Computed values

LiSc2Ge (space group Fm-3m, cubic) by BEEF-vdW -> magnetic moment 0.00 μB per formula unit
VMo3SSe7 (space group P3m1, trigonal) by rVV10 (remark: another spin order may be lower) -> magnetic moment 0.94 μB per formula unit
K2TlPbCl6 (space group P2_1/c, monoclinic) by r2SCAN+rVV10 -> magnetic moment 0.00 μB per formula unit
Lu7Te8I5 (space group Cm, monoclinic) by r2SCAN+D4 -> magnetic moment 0.00 μB per formula unit
Ce2Br5 (space group P2_1/m, monoclinic) by HISS -> magnetic moment 3.00 μB per formula unit
Lu2MnCrO7 (space group P41) by r2SCAN+U (remark: the magnetic order is undecided) -> magnetic moment 5.00 μB per formula unit
Ba2InF7 (space group P2_12_12_1, orthorhombic) by r²SCAN -> magnetic moment 0.00 μB per formula unit
Y2Rh3Al (space group R-3m, rhombohedral) by r2SCAN+rVV10 -> magnetic moment 0.00 μB per formula unit
Zn3InSi (space group Amm2, orthorhombic) by r²SCAN -> magnetic moment 0.00 μB per formula unit
W2HI2Br3 (space group Ama2, orthorhombic) by r2SCAN+U+rVV10 -> magnetic moment 6.0 μB per formula unit
TaPdTe5 (space group Cmcm, orthorhombic) by r2SCAN+rVV10 -> magnetic moment 0.00 μB per formula unit
TaO2Cl2 (space group P-1, triclinic) by r2SCAN+rVV10 -> magnetic moment 0.00 μB per formula unit
RbAgFeF6 (space group Imma, orthorhombic) by r2SCAN+U -> magnetic moment 0.00 μB per formula unit
LaNb3O9 (space group Pna2_1, orthorhombic) by HSEsol -> magnetic moment 0.00 μB per formula unit
LaRhZn2Al2 (space group Cmmm, orthorhombic) by GGA-PBEsol -> magnetic moment 0.00 μB per formula unit
Na6MgCl8 (space group Fm-3m, cubic) by HSE -> magnetic moment 0.00 μB per formula unit
Ga2Si2O7 (space group C2/m, monoclinic) by HSE -> magnetic moment 0.00 μB per formula unit
NiAuSb4 (space group P2_1/c, monoclinic) by r²SCAN -> magnetic moment 0.00 μB per formula unit
Ca7Hg5O6Br12 (space group P2_1/m, monoclinic) by r2SCAN+rVV10 -> magnetic moment 0.00 μB per formula unit
Rb3TaS6 (space group P21) by rev-vdW-DF2 -> magnetic moment 0.00 μB per formula unit
RaSrTi2O6 (space group I4mm, tetragonal) by r²SCAN -> magnetic moment 0.00 μB per formula unit
NiIrZnIn (space group F-43m, cubic) by r²SCAN -> magnetic moment 0.29 μB per formula unit
ScNi5 (space group P6/mmm) by GGA-PBEsol -> magnetic moment 1.23 μB per formula unit
MgAg2NiF7 (space group Imma, orthorhombic) by PBE+U -> magnetic moment 0.00 μB per formula unit
Sr23Ca8CuO32 (space group Pmmm, orthorhombic) by r2SCAN0 (remark: the magnetic order is undecided) -> magnetic moment 1.00 μB per formula unit
NdFeNi4 (space group P-6m2, hexagonal) by GGA-PBEsol (remark: another spin order may be lower) -> magnetic moment 6.62 μB per formula unit
TlCuSe (space group Pnma) by HSE -> magnetic moment 0.00 μB per formula unit
BiMnTaO6 (space group P312) by r2SCAN+U -> magnetic moment 0.00 μB per formula unit
La3ZnAlS7 (space group P6_3, hexagonal) by HSE -> magnetic moment 0.00 μB per formula unit
LiIrCuZn3 (space group P3m1, trigonal) by r²SCAN -> magnetic moment 0.00 μB per formula unit
LiFe3O5 (space group C2/m) by r2SCAN+U (remark: the magnetic order is undecided) -> magnetic moment 0.00 μB per formula unit
CeCoIn5 (space group P4/mmm) by PBE+D3 -> magnetic moment 0.85 μB per formula unit